Calculated properties

ErMnSi (erbium manganese silicide) (P4/nmm) by r2SCAN meta-GGA (remark: 4f moments left out) -> magnetic moment 0.00 μB per formula unit